Within r2SCAN, monoclinic BaNi$_{2}$ (space group P2$_{1}$/m) is found to have a ΔH$_{f}$ of 0.1 eV per atom.
tetragonal Ti$_{2}$CuAl (space group P4/mmm) was studied in r2SCAN, where its ΔH$_{f}$ equals -0.3 eV per atom.